crystal; symmetry; method; remark; result
rhombohedral Cs2Co2O5; No. 155; r²SCAN+U; -; "volume of the conventional unit cell (hexagonal axes, 27 atoms) 600.5 Å³; volume per atom 22.24 Å³"
Os2AlSi; Pmma; DFT (r2SCAN); -; unit-cell volume (Z = 2) 104.1 Å³
TiTaRe2Mo2; Imm2; DFT-PBEsol; -; "volume of the unit cell 195.1 Å³; number of atoms in the cell 12"
cubic LiBaCl3; No. 221; PBE+D3; -; unit-cell volume (Z = 1) 115.7 Å³
tetragonal VMnPd14; No. 123; DFT (r2SCAN); -; "volume of the conventional unit cell 236.6 Å³; number of atoms in the cell 16"
monoclinic MgZnSiO4; No. 12; DFT (r2SCAN); -; volume of the unit cell (Z = 4) 293.6 Å³
monoclinic CsLaP4O12; No. 4; HSE06+D3; -; "unit-cell volume 578.5 Å³; number of atoms in the cell 36"
monoclinic Ga2RuO6; No. 14; DFT (r2SCAN); -; "conventional cell volume 376.9 Å³; number of formula units Z 4; volume per atom 10.47 Å³"
orthorhombic TaNbRh6Co6Al2; No. 44; DFT-PBEsol; -; "cell volume 405.9 Å³; number of formula units Z 2"
cubic copper (Cu); No. 227; PET-OMat-S (machine-learned potential); -; "unit cell volume 300.1 Å³; number of atoms in the cell 24"
tetragonal NaAgTe; No. 129; DFT (r2SCAN); -; volume of the conventional unit cell (Z = 2) 153.2 Å³
cubic Sr3CdO4; No. 221; DFT (r2SCAN); -; unit cell volume (8 atoms) 129.9 Å³
hexagonal vanadium(II) selenide (VSe); No. 194; DFT-PBEsol; not the ground state; unit cell volume (4 atoms) 66.35 Å³
B2 terbium monobismuthide; -; r²SCAN+rVV10; -; "cell volume (Z = 1) 57.72 Å³; volume per atom 28.86 Å³"
C10H4N2S2; P-1; PET-OMAD-S+D3(BJ) (machine-learned potential); -; "volume of the conventional unit cell 210.0 Å³; number of formula units Z 1; volume per atom 11.67 Å³"
WCrCo2B2; Pmn21; DFT-PBEsol; -; "volume of the unit cell (Z = 2) 112.9 Å³; volume per atom 9.410 Å³"
tetragonal CaMg2NSb; No. 123; PET-OMAD-S (machine-learned potential); -; "conventional cell volume 91.30 Å³; number of atoms in the cell 5"
GaB4P5; R3m; hybrid DFT (HSE06); -; "volume of the unit cell (hexagonal axes) 393.8 Å³; number of atoms in the cell 30"
Ni3Si4; C2/m; r²SCAN+rVV10; -; unit-cell volume (Z = 2) 173.8 Å³
orthorhombic WMo2Ru5; No. 42; HISS; -; cell volume V (32 atoms) 446.5 Å³
quartz (silicon(IV) oxide); No. 154; PET-OMAD-S (machine-learned potential); -; "unit cell volume (9 atoms) 116.1 Å³; volume per atom 12.90 Å³"
Al; Fm-3m; r²SCAN+rVV10; -; "unit cell volume 63.30 Å³; number of atoms in the cell 4"
GaInAsSb; Pmm2; DFT (r2SCAN); -; unit-cell volume (4 atoms) 114.8 Å³
Lu2PtPd; Fm-3m; OFR2; -; "conventional cell volume (16 atoms) 311.3 Å³; volume per atom 19.45 Å³"
SrSi(BO3)2; I-42d; DFT (r2SCAN); -; "volume of the conventional unit cell 478.4 Å³; number of formula units Z 4"
orthorhombic YNiAl2; No. 63; r²SCAN+rVV10; -; "conventional cell volume 281.5 Å³; number of atoms in the cell 16"
monoclinic Ir2Pd3; No. 12; DFT (r2SCAN); -; "unit cell volume 145.8 Å³; number of atoms in the cell 10; volume per atom 14.58 Å³"
tetragonal lead(II) titanate; -; revTPSS; -; cell volume V (Z = 1) 61.86 Å³
trigonal TlPbBi; No. 156; r²SCAN+rVV10; -; "cell volume V 92.16 Å³; number of formula units Z 1"
monoclinic BaSn2Te3; No. 15; DFT-PBEsol; -; "unit cell volume (Z = 4) 841.3 Å³; volume per atom 35.06 Å³"
titanium tin carbide MAX phase; -; B3LYP; -; "unit cell volume 121.9 Å³; number of atoms in the cell 8; volume per atom 15.24 Å³"
tetragonal Hg2GeTe4; No. 121; DFT-PBEsol; -; cell volume (Z = 2) 467.2 Å³